DFT results

Formula  Symmetry  Method  Result
monoclinic Ta₅S₈  #12  r2SCAN+rVV10  states at the Fermi level 0.19 per eV per atom
orthorhombic TiNb₆V  #65  r²SCAN  field gradient Vzz (Ti) 0.62 ×10²¹ V/m²; field gradient's asymmetry (Ti) 0.53; quadrupole coupling size (Ti) 3.73 MHz; highest NQR line (Ti) 0.775 MHz; field gradient Vzz (V) 1.07 ×10²¹ V/m²; field gradient's asymmetry (V) 0.09